Simulation summary

Within r2SCAN, a (1 3 0)-oriented surface of SrIr<sub>4</sub>B<sub>4</sub> (P4<sub>2</sub>/n, no. 86) (terminated by B over B and Ir) is found to have a scalar surface stress ½ Tr f (positive if tensile) of 1.2 N/m. Within r²SCAN+rVV10, a (0 0 1)-oriented surface of Ag<sub>2</sub>RuO<sub>2</sub>F<sub>4</sub> (C2/m, no. 12) (terminated by O over Ag) is found to have a scalar surface stress ½ Tr f (positive if tensile) of -0.3 N/m.